Sr3ZnRu2O9 (space group P-3m1, trigonal) by r2SCAN -> mean atomic spin moment of ruthenium including its induced spin density 2.68 μB
TlPbCo2Br8 (space group R-3, rhombohedral) by r2SCAN -> mean atomic spin moment of cobalt including its induced spin density 3.49 μB
EuNbF6 (space group R-3m) by r2SCAN+U -> mean atomic spin moment of europium including its induced spin density 6.97 μB, mean atomic spin moment of niobium including its induced spin density 1.02 μB
Rb3Mo2Br9 (space group P63/mmc) by r2SCAN+U+rVV10 -> mean atomic spin moment of molybdenum including its induced spin density 3 μB